Calculated properties

According to r²SCAN+rVV10, Ce1 Rb1 S4 Si1 (space group No. 4) has a valence-band separation Ev1 − Ev2 within the VBM spin channel of 0.00 eV and an energy separation between the spin-up and spin-down valence-band maxima of 1.54 eV.
According to r²SCAN+rVV10, Rb2LiRuCl6 (rubidium lithium ruthenium chloride) (space group No. 164) has a valence-band separation Ev1 − Ev2 within the VBM spin channel of 0.01 eV.
At the r²SCAN+U level, NaLi2UCl6 (space group R3) shows a valence-band separation Ev1 − Ev2 within the VBM spin channel of 0.00 eV.
At the r²SCAN+rVV10 level, Cl6 O1 S6 Ta2 U1 (space group No. 2) shows a valence-band separation Ev1 − Ev2 within the VBM spin channel of 0.01 eV and an energy separation between the spin-up and spin-down valence-band maxima of 0.80 eV.
At the r²SCAN+U level, Ra2MnF6 (radium manganese fluoride) (space group No. 164) shows a valence-band separation Ev1 − Ev2 within the VBM spin channel of 0.00 eV.
According to r²SCAN+U, Sr2VWO6 (strontium vanadium tungsten oxide) (space group No. 225) has a valence-band separation Ev1 − Ev2 within the VBM spin channel of 0.23 eV.
At the r²SCAN+U level, Mg30CrTiO32 (magnesium chromium titanium oxide) (space group No. 123) shows a valence-band separation Ev1 − Ev2 within the VBM spin channel of 0.00 eV and an energy separation between the spin-up and spin-down valence-band maxima of 0.05 eV.
According to r²SCAN+U, PaNbMoO6 (space group P-31c) has a valence-band separation Ev1 − Ev2 within the VBM spin channel of 0.18 eV.
According to r2SCAN, CsIrNbO6 (cesium iridium niobium oxide) (space group No. 74) has a valence-band separation Ev1 − Ev2 within the VBM spin channel of 0.01 eV.
At the r²SCAN+U level, NiSeO4·H2O (space group C2/c) shows a valence-band separation Ev1 − Ev2 within the VBM spin channel of 0.14 eV.
According to r²SCAN+U, PbZnCo2F8 (lead zinc cobalt fluoride) (space group No. 10) has a valence-band separation Ev1 − Ev2 within the VBM spin channel of 0.06 eV.
According to r²SCAN+U+rVV10, Tl2WBr4Cl2 (space group C2/m) has a valence-band separation Ev1 − Ev2 within the VBM spin channel of 0.00 eV.
According to r²SCAN+rVV10, RbCrP2Se3S4 (space group C2) has a valence-band separation Ev1 − Ev2 within the VBM spin channel of 0.05 eV.
According to r²SCAN+rVV10, CH7ClCuN2O6 (space group Pnma) has a valence-band separation Ev1 − Ev2 within the VBM spin channel of 0.00 eV.
At the r²SCAN+U level, Co1 O13 Te6 (space group No. 2) shows a valence-band separation Ev1 − Ev2 within the VBM spin channel of 0.17 eV.
According to r²SCAN+U, CaV2O4 (calcium vanadium oxide) (space group No. 160) has a valence-band separation Ev1 − Ev2 within the VBM spin channel of 0.05 eV.